Computed values

With r2SCAN+U+rVV10, we obtain for chromium(III) fluoride (CrF3) in I4132, No. 214 a magnetic moment per atom of 0.75 μB per atom. With r2SCAN+rVV10, we obtain for tetragonal Br5CsPb2 in I4/mcm, No. 140 a magnetic moment per atom of 0.00 μB per atom. Calculations on CaHgSr in Pnma, No. 62 with DFT-HSE06 yield a magnetic moment per atom of 0.14 μB per atom. With r2SCAN+rVV10, we obtain for BeAl2Se4 in Fd-3m a magnetic moment per atom of 0.00 μB per atom. Calculations on Cl2O2Ta in P-1, No. 2 with r2SCAN+rVV10 yield a magnetic moment per atom of 0.00 μB per atom. With DFT-PBE, we obtain for Nb9Rh in P4/m, No. 83 a magnetic moment per atom of 0.00 μB per atom. Calculations on AgBr4Fe in P-42c, No. 112 with r2SCAN+U yield a magnetic moment per atom of 0.00 μB per atom. Calculations on B4LaNi in Cmmm, No. 65 with DFT-r2SCAN yield a magnetic moment per atom of 0.00 μB per atom.